Within r²SCAN+U, K2NpMoO6 [I4/mmm] is found to have an electric field gradient (EFG) Vzz at potassium nuclei of 0.106 ×10²¹ V/m², an asymmetry parameter of the electric field gradient at K of 0.00, an abs(CQ) for K of 0.155 MHz, a highest NQR transition frequency for K of 0.077 MHz, an electric field gradient (EFG) Vzz at molybdenum nuclei of -6.55 ×10²¹ V/m² and an asymmetry parameter of the electric field gradient at Mo of 0.00.

Within DFT (r2SCAN), Tl2TeO6 [P321] is found to have a volume per atom of 13.4 Å3/atom.

Within r²SCAN+U, Gd3MoO7 [Pnma] is found to have a minimum Mo–O interatomic distance of 1.87 Å and a minimum Gd–O interatomic distance of 2.28 Å.

Within DFT (r2SCAN), BaAg2GeS4 [I-42m] (remark: has imaginary modes; without LO-TO splitting) is found to have a top zone-centre optical mode of 389 1/cm.

Within r²SCAN+rVV10 with HSE06 band edges, I4/mmm Ba2ZnN2(001) on Pm-3m BaSnO3(100) is found to have a barrier height for holes going from the film to the substrate of 2.04 eV and a barrier height for electrons going from the substrate to the film of 0.641 eV.

Mg2ZnBN3 [P63/mmc] was studied in DFT-PBEsol (remark: doubtful), where its ε(0) equals 9.2.

Holes in Ba2Al2O5 [Imma] was studied in HSE06 + spin-orbit coupling, where its S at carrier concentration 1e+18 cm⁻³ and T = 600 K equals 779 uV/K, its S at carrier concentration 1e+19 cm⁻³ and T = 600 K equals 581 uV/K, its S at carrier concentration 1e+20 cm⁻³ and T = 600 K equals 384 uV/K and its S at carrier concentration 1e+21 cm⁻³ and T = 600 K equals 192 uV/K.

Within hybrid DFT (HSE06), FeIn(BO3)2(2-1-16) [R-3] (top layer O, then B, O, O, O, FeIn and O, from the bulk band edges) is found to have a surface ionization potential (IP) of 7.83 eV.

Within r²SCAN+rVV10, Ba2MgPd [R3m] is found to have an atomisation energy per atom of 2.99 eV/atom and a theoretical density of 4.19 g/cc.

Pd17Ga5Th10O18 [I4/mmm] was studied in DFT (r2SCAN), where its magnetic moment per atom equals 0.00 μ_B/atom.

Al(SH)S [Cmc2_1] was studied in r²SCAN+rVV10, where its ΔE_hull equals 15 meV atom⁻¹, its atomisation energy per atom equals 3.90 eV/atom and its theoretical density equals 2.21 g/cc.

Fm-3m MgO(100) on Pnma Ca2Ge(100) was studied in r²SCAN+rVV10 with HSE06 band edges, where its barrier height for holes going from the film to the substrate equals -4.41 eV and its barrier height for electrons going from the substrate to the film equals 1.59 eV.